* ScRh3/Ga2AsSb(110) stack: DFT-r2SCAN interfacial energy σ -0.07 J/m²
* silver–ruthenium interface: DFT-r2SCAN interfacial energy γ 1.35 J/m², work of separation W_sep 2.40 J/m²